Ba6PtAu2Zn in R3
functional: r2SCAN
occupation n_3d per Zn atom: 10
occupied Zn 3d band center relative to the Fermi level: -7.48 eV

ScTaRu2 in Fm-3m
functional: r2SCAN
occupation n_3d per Sc atom: 1.8
occupied Sc 3d band center relative to the Fermi level: -2.91 eV
occupation n_5d per Ta atom: 3.7
occupied Ta 5d band center relative to the Fermi level: -3.26 eV
occupation n_4d per Ru atom: 7.4
occupied Ru 4d band center relative to the Fermi level: -3.03 eV

Cu5Si in Cm
functional: r2SCAN
occupation n_3d per Cu atom: 9.8
occupied Cu 3d band center relative to the Fermi level: -3.42 eV
occupation n_3p per Si atom: 3.3
occupied Si 3p band center relative to the Fermi level: -4.96 eV

Ni7AsP2 in I4/mmm
functional: r2SCAN
occupation n_3p per P atom: 3.9
occupied P 3p band center relative to the Fermi level: -5.93 eV

InGa2Ge2 in I4/mmm
functional: r2SCAN
occupation n_5s per In atom: 1.6
occupied In 5s band center relative to the Fermi level: -4.03 eV
occupation n_5p per In atom: 1.1
occupied In 5p band center relative to the Fermi level: -4.37 eV
occupation n_4s per Ga atom: 1.2
occupied Ga 4s band center relative to the Fermi level: -5.85 eV

SrZn2AlGe in I4mm
functional: r2SCAN
occupation n_4p per Ge atom: 3.9
occupied Ge 4p band center relative to the Fermi level: -2.72 eV

Sr3MgRu2O9 in P-3m1
functional: r2SCAN
occupation n_4d per Ru atom: 5.6
DOS-weighted average of E − E_VBM over occupied Ru 4d states: -4.47 eV
occupation n_2p per O atom: 5.1
DOS-weighted average of E − E_VBM over occupied O 2p states: -2.96 eV

La5AgGa4 in P4/mmm
functional: r2SCAN
occupation n_4s per Ga atom: 1.2
occupied Ga 4s band center relative to the Fermi level: -5.88 eV
occupation n_4p per Ga atom: 1.9
occupied Ga 4p band center relative to the Fermi level: -1.42 eV

GdC6N9 in Cmcm
functional: r2SCAN
occupation n_5d per Gd atom: 1.3
DOS-weighted average of E − E_VBM over occupied Gd 5d states: -4.20 eV
occupation n_4f per Gd atom: 7.0
DOS-weighted average of E − E_VBM over occupied Gd 4f states: -3.34 eV
occupation n_2p per C atom: 2.1
DOS-weighted average of E − E_VBM over occupied C 2p states: -4.62 eV

CaMg2WN4 in Pmn2_1
functional: r2SCAN
occupation n_5d per W atom: 3.5
DOS-weighted average of E − E_VBM over occupied W 5d states: -3.23 eV
occupation n_2p per N atom: 4.6
DOS-weighted average of E − E_VBM over occupied N 2p states: -1.79 eV

ScCoGe3 in Cmmm
functional: r2SCAN
occupation n_3d per Sc atom: 1.8
occupied Sc 3d band center relative to the Fermi level: -2.04 eV
occupation n_3d per Co atom: 8.1
occupied Co 3d band center relative to the Fermi level: -1.86 eV
occupation n_4s per Ge atom: 1.4
occupied Ge 4s band center relative to the Fermi level: -9.05 eV

Rb2BiPuS4 in P2/m
functional: r2SCAN+rVV10
occupation n_5f per Pu atom: 5.3
DOS-weighted average of E − E_VBM over occupied Pu 5f states: -0.51 eV
occupation n_3p per S atom: 4.8
DOS-weighted average of E − E_VBM over occupied S 3p states: -2.67 eV

PdAu14Sb in Amm2
functional: r2SCAN
occupation n_5p per Sb atom: 3.4
occupied Sb 5p band center relative to the Fermi level: -4.59 eV

Ba2ZnAs2 in P21/c
functional: r2SCAN+rVV10
occupation n_4p per As atom: 4.8
DOS-weighted average of E − E_VBM over occupied As 4p states: -1.22 eV

VFe6Al in P4/mmm
functional: r2SCAN
occupation n_3d per V atom: 3.9
occupied V 3d band center relative to the Fermi level: -2.63 eV
occupation n_3d per Fe atom: 6.8
occupied Fe 3d band center relative to the Fermi level: -2.73 eV
occupation n_3p per Al atom: 2.9
occupied Al 3p band center relative to the Fermi level: -3.71 eV

Ba2Pd4Zn3Ga in P-4m2
functional: r2SCAN
occupation n_5p per Ba atom: 6.0
occupied Ba 5p band center relative to the Fermi level: -13.52 eV
occupation n_4d per Pd atom: 9.6
occupied Pd 4d band center relative to the Fermi level: -3.02 eV
occupation n_3d per Zn atom: 10
occupied Zn 3d band center relative to the Fermi level: -7.31 eV

ZnSiTeO6 in P-31c
functional: r2SCAN
occupation n_3d per Zn atom: 10
DOS-weighted average of E − E_VBM over occupied Zn 3d states: -3.78 eV
occupation n_3p per Si atom: 0.8
DOS-weighted average of E − E_VBM over occupied Si 3p states: -4.85 eV
occupation n_5s per Te atom: 0.7
DOS-weighted average of E − E_VBM over occupied Te 5s states: -9.69 eV

Ag2GeTeO6 in P-31c
functional: r2SCAN
occupation n_5s per Te atom: 0.8
DOS-weighted average of E − E_VBM over occupied Te 5s states: -10.70 eV
occupation n_5p per Te atom: 1.3
DOS-weighted average of E − E_VBM over occupied Te 5p states: -6.36 eV
occupation n_2p per O atom: 5.0
DOS-weighted average of E − E_VBM over occupied O 2p states: -3.73 eV

Sc2PdAl8 in P4/mmm
functional: r2SCAN
occupation n_3d per Sc atom: 2.2
occupied Sc 3d band center relative to the Fermi level: -2.22 eV
occupation n_4d per Pd atom: 9.3
occupied Pd 4d band center relative to the Fermi level: -5.08 eV
occupation n_3p per Al atom: 2.2
occupied Al 3p band center relative to the Fermi level: -3.75 eV

MgAg2Zn2 in C2/m
functional: r2SCAN
occupation n_4d per Ag atom: 9.9
occupied Ag 4d band center relative to the Fermi level: -5.52 eV
occupation n_3d per Zn atom: 10
occupied Zn 3d band center relative to the Fermi level: -7.82 eV

Ra2SeS in R-3m
functional: r2SCAN+rVV10
occupation n_4p per Se atom: 5.5
DOS-weighted average of E − E_VBM over occupied Se 4p states: -0.56 eV
occupation n_3p per S atom: 5.5
DOS-weighted average of E − E_VBM over occupied S 3p states: -0.79 eV

Sc4IrZnGa2 in R-3m
functional: r2SCAN
occupation n_4s per Ga atom: 1.3
occupied Ga 4s band center relative to the Fermi level: -6.91 eV
occupation n_4p per Ga atom: 2.8
occupied Ga 4p band center relative to the Fermi level: -2.62 eV

C10H16BrN2S4Sb in P-1
functional: r2SCAN+rVV10
occupation n_4p per Br atom: 5.6
DOS-weighted average of E − E_VBM over occupied Br 4p states: -0.95 eV

C5H9AuBr3N in Pnma
functional: r2SCAN+rVV10
occupation n_2p per N atom: 3.3
DOS-weighted average of E − E_VBM over occupied N 2p states: -5.39 eV
occupation n_1s per H atom: 0.7
DOS-weighted average of E − E_VBM over occupied H 1s states: -4.92 eV
occupation n_5d per Au atom: 9.1
DOS-weighted average of E − E_VBM over occupied Au 5d states: -4.11 eV

Cu2Co(AsO4)2 in P-1
functional: r2SCAN+U
occupation n_3d per Cu atom: 9.2
DOS-weighted average of E − E_VBM over occupied Cu 3d states: -3.47 eV
occupation n_3d per Co atom: 7.2
DOS-weighted average of E − E_VBM over occupied Co 3d states: -2.76 eV
occupation n_4s per As atom: 0.5
DOS-weighted average of E − E_VBM over occupied As 4s states: -9.25 eV

C9H11BrN2O3 in P-1
functional: r2SCAN+rVV10
occupation n_2p per C atom: 2.6
DOS-weighted average of E − E_VBM over occupied C 2p states: -5.52 eV
occupation n_1s per H atom: 0.6
DOS-weighted average of E − E_VBM over occupied H 1s states: -6.10 eV
occupation n_2p per O atom: 4.6
DOS-weighted average of E − E_VBM over occupied O 2p states: -4.17 eV

NaGa3O2F6 in P-3m1
functional: r2SCAN
occupation n_2p per F atom: 5.6
DOS-weighted average of E − E_VBM over occupied F 2p states: -2.91 eV

Sc6AsP2S3 in C2/m
functional: r2SCAN
occupation n_3d per Sc atom: 1.9
occupied Sc 3d band center relative to the Fermi level: -3.50 eV
occupation n_4s per As atom: 1.6
occupied As 4s band center relative to the Fermi level: -11.64 eV
occupation n_4p per As atom: 4.1
occupied As 4p band center relative to the Fermi level: -3.40 eV

YScW2C3 in Cm
functional: r2SCAN
occupation n_4d per Y atom: 2.1
occupation n_3d per Sc atom: 1.8
occupied Sc 3d band center relative to the Fermi level: -2.59 eV
occupation n_5d per W atom: 4.7
occupied W 5d band center relative to the Fermi level: -3.45 eV
occupation n_2p per C atom: 3.3

Ti2Co2Sn in Cmmm
functional: r2SCAN
occupation n_5p per Sn atom: 3.1
occupied Sn 5p band center relative to the Fermi level: -3.33 eV

KBiP4O12 in P2_1/c
functional: r2SCAN
occupation n_3p per K atom: 6.0
DOS-weighted average of E − E_VBM over occupied K 3p states: -11.15 eV
occupation n_6s per Bi atom: 1.9
DOS-weighted average of E − E_VBM over occupied Bi 6s states: -7.16 eV
occupation n_6p per Bi atom: 1.1
DOS-weighted average of E − E_VBM over occupied Bi 6p states: -4.81 eV

WRu3 in Pmm2
functional: r2SCAN
occupation n_5d per W atom: 4.8
occupied W 5d band center relative to the Fermi level: -2.96 eV
occupation n_4d per Ru atom: 7.2
occupied Ru 4d band center relative to the Fermi level: -2.93 eV